Computed values

Q: What does r²SCAN+U give for MgInVO4 (space group P4122, No. 91)?
A: The Mg RMS displacement per axis at 298 K is 0.072 Å, the In RMS displacement per axis at 298 K is 0.067 Å, the V RMS displacement per axis at 298 K is 0.062 Å and the O RMS displacement per axis at 298 K is 0.074 Å.

Task: estimate the mBJ result for Be4IrAl (space group F-43m, No. 216).
Answer: photon energy at which the absorption coefficient reaches 10 μm⁻¹ 1.559 eV, R(589 nm) 48.52 %, 589 nm refractive index 5.072, imaginary part of the refractive index at 589 nm 1.593, 193 nm refractive index 2.544 and imaginary part of the refractive index at 193 nm 2.803

Q: What does r2SCAN give for the GdReB4(010) surface (space group Pbam, No. 55) (top layer B, then B and Gd)?
A: The WF is 4.04 eV.

Task: estimate the r2SCAN result for Ca3Al3SbSi2O14 (space group P321, No. 150).
Answer: Ca RMS displacement per axis at 0 K 0.052 Å, Al RMS displacement per axis at 0 K 0.044 Å, Sb RMS displacement per axis at 0 K 0.030 Å, Si RMS displacement per axis at 0 K 0.042 Å and O RMS displacement per axis at 0 K 0.058 Å

Task: estimate the r2SCAN result for Mn2AuN (space group P63/mmc, No. 194).
Answer: DOS at EF with SOC 0.36 per eV per atom

Task: estimate the r²SCAN+rVV10 with HSE06 band edges result for R-3m Ba3As2O8(0001) on P-3m1 SnSe2(0001).
Answer: valence-band offset (Ba3As2O8 minus SnSe2) 0.02 eV and conduction-band offset (Ba3As2O8 minus SnSe2) 5.02 eV

Task: estimate the r²SCAN with HSE06 band edges result for a substitutional chromium impurity at the aluminum site (CrAl) in Sr5CaAl2O8F2 (space group Fmm2, No. 42).
Answer: luminescence band width at room temperature for capture of a hole by the defect with charge 0 0.80 eV

Q: What does r²SCAN + SOC give for p-type conduction in low-temperature monoclinic BaBiO3 (space group P21/c, No. 14) (remark: The undoped crystal's own electrons and holes change the coefficient by 10 μV/K or more up to 10¹⁸ per cm³ at 300 K, up to 10²⁰ at 600 K and up to 10²⁰ at 900 K, and the second set's often at heavier doping and lower temperature too. Those values, of which some even have their sign reversed, hang on the gap, and on giving electrons and holes the same relaxation time. r2SCAN usually makes a gap too narrow. HSE06 gives these bands a gap of 0.60 eV)?
A: The thermopower at room temperature for a doping level of 1e+18 cm⁻³ is 432 μV K⁻¹, the thermopower at room temperature for a doping level of 1e+19 cm⁻³ is 439 μV K⁻¹, the thermopower at room temperature for a doping level of 1e+20 cm⁻³ is 244 μV K⁻¹ and the thermopower at room temperature for a doping level of 1e+21 cm⁻³ is 67 μV K⁻¹.

Task: estimate the HSE06 result for an oxygen–vacancy defect pair (OAs–VAs) in AlAs (remark: the host may rearrange around O_As–v_As(-1); O_As–v_As can rearrange into a lower defect).
Answer: total magnetic moment in charge state -1 1 Bohr magnetons

Q: What does r2SCAN give for LaZnF5 (space group C2/c)?
A: The electron effective mass m* is 1.20 m_e.

Task: estimate the PET-MAD-S 1.6 (machine-learned potential) result for LaPdSn2Si (space group I4mm, No. 107).
Answer: V/N 22.8 Å³ per atom

Task: estimate the r2SCAN result for the CaFeH3(100) surface (space group Pm-3m, No. 221).
Answer: surface energy 1.33 J m⁻²